HSE06 + spin-orbit coupling predicts that monoclinic Al3 Mo1 (C2/m) has a undoped carriers of each sign (300 K) of 1.7e+18 per cm³, a undoped carriers of each sign (600 K) of 1.5e+19 per cm³ and a undoped carriers of each sign (900 K) of 4.3e+19 per cm³.